DFT results

## V4O5H [P1]
r2SCAN+U results
density: 4.89 g/cm³

## AlSb–45% AlAs solid solution with 10^17.4 cm⁻³ Be doping, grown at 900 °C (anion share 0.25)
HSE (33% exact exchange) defect energies in mass action results
log10 of the holes per cm³: 17.34
log10 of the solubility per cm³: 18.61
supersaturation: -0.533 eV

## cubic perovskite MgAgF3 [Pm-3m]
r2SCAN results
volume: 12 Å³/atom

## GaPtDy [Pnma]
PBEsol, quasi-harmonic to first order results
mean linear thermal expansion at 300 K by PBEsol: 11.3 10⁻⁶/K
mean linear thermal expansion from 300 to 1000 K by PBEsol: 11.7 10⁻⁶/K
mean Grüneisen parameter at 300 K by PBEsol: 1.95
thermal pressure coefficient at 300 K by PBEsol: 4.21 MPa/K

## Cu2Sc6S7 [R-3]
PBE results
energy of formation: -1.5 eV/atom

## WGeTi [I4mm]
r2SCAN results
calculated band gap: 0.0 eV

## gamma-dimagnesium silicate
PBEsol results
calculated widest gap near the Fermi level: 4.930 eV
calculated gap between filled and empty levels: 4.930 eV
expt.: Mg2SiO4 (forsterite, Pnma): band gap 8.7 eV (300 K, normal-incidence specular reflectance)

## BiNa [P4/mmm]
PBEsol with the coupling to phonons results
Sommerfeld coefficient γ: 3.17 mJ/(mol K²)